Computed values

Calculations on In2SnBi [P4mm] with r²SCAN+rVV10 yield a CIE L* of 94, a CIE 1976 a* coordinate of -1, a CIELAB b* of -1 and a CIELAB chroma of 1. Calculations on Sr2Ni4Si3Ge [Amm2] with DFT (r2SCAN) yield an atomic volume of 17.0 Å^3/atom. With DFT (r2SCAN), we obtain for PbMgNpO6 [P-31c] a magnitude of the Np spin magnetic moment with spin-orbit coupling of 0.94 μ_B. Calculations on RbCr2Cl6 [P-31m] with r²SCAN+U+rVV10 yield an energy separation between the spin-up and spin-down valence band maxima of 2.82 eV and an absolute difference between majority- and minority-spin CBM energies of 2.15 eV.